Calculated properties

1. Tl$_{5}$Te$_{2}$Cl (I4/mcm): r2SCAN+rVV10 modulus of rigidity 11.9 GPa, elastic modulus (E) 31.1 GPa, ν 0.30, mass density 8.51 g cm⁻³, modulus of hydrostatic compression 26.4 GPa, A$_{U}$ 0.04
2. Ba3Sr3O2S4 (Cm): r2SCAN+D3(BJ) direction-averaged hole mass m$_{h}$ (harmonic mean) 0.756 m0, enthalpy of mixing ΔH$_{mix}$ from the P$\bar{3}$m1 end members Ba$_{3}$OS$_{2}$ and Sr$_{3}$OS$_{2}$ 22.09 meV/atom
3. MoSi2-type AlCr$_{2}$: MACE-MPA-0 (machine-learned potential) wavenumber of the lowest-lying optical phonon at the Brillouin zone centre (negative if imaginary) 173.9 cm^-1
4. RbH$_{3}$Se (Pmc2$_{1}$): r2SCAN+rVV10 energy above the convex hull 42 meV/atom, cohesive energy per atom 2.57 eV per atom, mass density 2.57 g cm⁻³
5. monolayer MoSe$_{2}$ stacked on monolayer Sb$_{2}$Te$_{3}$: HSE06 with r2SCAN's spin-orbit shift calculated bandgap of Sb$_{2}$Te$_{3}$ 0.718 eV, calculated bandgap of MoSe$_{2}$ 1.79 eV
6. KCuCO$_{3}$F (Pmc2$_{1}$): DFT (r2SCAN) elastic modulus c$_{11}$ 112 GPa, elastic modulus c$_{12}$ 43.9 GPa, elastic modulus c$_{13}$ 43.9 GPa, elastic modulus c$_{22}$ 70.3 GPa, elastic modulus c$_{23}$ 41.4 GPa, elastic modulus c$_{33}$ 113 GPa
7. ReMnSr$_{2}$O$_{6}$ (P2$_{1}$/c): r2SCAN+U Mn NQCC (absolute value) 14.6 MHz, highest pure quadrupole resonance frequency of manganese 4.35 MHz, main component V$_{zz}$ of the EFG tensor at Re 12.8 ×10²¹ V/m², asymmetry parameter of the electric field gradient at Re 0.34, Re NQCC (absolute value) 599 MHz, highest pure quadrupole resonance frequency of rhenium 176 MHz
8. Al$_{4}$Ga$_{2}$O$_{9}$ (P3c1): hybrid DFT (HSE06) cell volume per atom 8.8 Å3/atom